Computed values

When Dy2O2(SO4) (C2/c) is calculated with r2SCAN, the vibrational entropy at 50 K is 12.6 J/(mol K), the vibrational entropy at 100 K is 46.8 J/(mol K), the vibrational entropy at 200 K is 114.3 J/(mol K), the vibrational entropy at 298 K is 170.1 J/(mol K), the vibrational entropy at 600 K is 296.1 J/(mol K) and the vibrational entropy at 1000 K is 401.4 J/(mol K).
When Fe2(PO4)3 (R-3c) is calculated with r2SCAN+U, the vibrational entropy at 50 K is 29 J/(mol K), the vibrational entropy at 100 K is 95 J/(mol K), the vibrational entropy at 200 K is 228 J/(mol K), the vibrational entropy at 298 K is 337 J/(mol K), the vibrational entropy at 600 K is 575 J/(mol K) and the vibrational entropy at 1000 K is 774 J/(mol K).
We ran r2SCAN+rVV10 on the yttrium bismuth sulfide Y3BiS6 (R-3) and found that its vibrational entropy at 50 K is 36 J/(mol K), its vibrational entropy at 100 K is 108 J/(mol K), its vibrational entropy at 200 K is 235 J/(mol K), its vibrational entropy at 298 K is 323 J/(mol K), its vibrational entropy at 600 K is 491 J/(mol K) and its vibrational entropy at 1000 K is 616 J/(mol K).
When the barium iron tungsten oxide Ba3Fe2WO9 (P-3m1) is calculated with r2SCAN+U, the vibrational entropy at 50 K is 24 J/(mol K), the vibrational entropy at 100 K is 93 J/(mol K), the vibrational entropy at 200 K is 231 J/(mol K), the vibrational entropy at 298 K is 344 J/(mol K), the vibrational entropy at 600 K is 576 J/(mol K) and the vibrational entropy at 1000 K is 760 J/(mol K).
When PtCu7 intermetallic (Fm-3m) is calculated with r2SCAN, the vibrational entropy at 50 K is 20.8 J/(mol K), the vibrational entropy at 100 K is 84.0 J/(mol K), the vibrational entropy at 200 K is 192.0 J/(mol K), the vibrational entropy at 298 K is 264.8 J/(mol K), the vibrational entropy at 600 K is 400.0 J/(mol K) and the vibrational entropy at 1000 K is 501.6 J/(mol K).
When the calcium manganese oxide CaMn7O12 (Im-3) is calculated with r2SCAN+U, the vibrational entropy at 50 K is 16 J/(mol K), the vibrational entropy at 100 K is 76 J/(mol K), the vibrational entropy at 200 K is 232 J/(mol K), the vibrational entropy at 298 K is 372 J/(mol K), the vibrational entropy at 600 K is 676 J/(mol K) and the vibrational entropy at 1000 K is 922 J/(mol K).
We ran r2SCAN+rVV10 on the lutetium bismuth chloride LuBiCl6 (C2) and found that its vibrational entropy at 50 K is 64.8 J/(mol K), its vibrational entropy at 100 K is 140.0 J/(mol K), its vibrational entropy at 200 K is 251.2 J/(mol K), its vibrational entropy at 298 K is 324.8 J/(mol K), its vibrational entropy at 600 K is 460.0 J/(mol K) and its vibrational entropy at 1000 K is 561.6 J/(mol K).
We ran r2SCAN on Mo3Zn2N (P4132) and found that its vibrational entropy at 50 K is 10.8 J/(mol K), its vibrational entropy at 100 K is 48.0 J/(mol K), its vibrational entropy at 200 K is 116.4 J/(mol K), its vibrational entropy at 298 K is 166.2 J/(mol K), its vibrational entropy at 600 K is 264.0 J/(mol K) and its vibrational entropy at 1000 K is 338.4 J/(mol K).